Simulation summary

With r2SCAN, we obtain for fluorite-type AuGa2 a unit cell volume (12 atoms) of 227.7 Å³. Calculations on Tm3Mn3Ga2Si (P-62m) with r2SCAN yield a unit cell volume of 172.5 Å³ and a number of atoms in the cell of 9. With r2SCAN, we obtain for ZnGeAsP (I212121) a unit cell volume (16 atoms) of 338.6 Å³. Calculations on C9H20ClO3PV (P-1) with r2SCAN+rVV10 yield a unit cell volume (Z = 2) of 617.4 Å³ and a volume per atom of 8.820 Å³. With r2SCAN, we obtain for V3N2 (R-3c) a unit cell volume (hexagonal axes, 30 atoms) of 291.3 Å³ and a volume per atom of 9.710 Å³. With HSE06, we obtain for Ni5Pb (Cmmm) (remark: doubtful: it relaxed to a cell whose proportions differ from the given one's by over 8%) a unit cell volume (Z = 2) of 159.3 Å³. With PET-MAD-S 1.6+D3(BJ) (machine-learned potential), we obtain for beta-V2O5 a unit cell volume of 156.8 Å³ and a number of formula units Z of 2. With LDA, we obtain for graphite (C) (P63/mmc) a unit cell volume of 33.40 Å³ and a number of atoms in the cell of 4.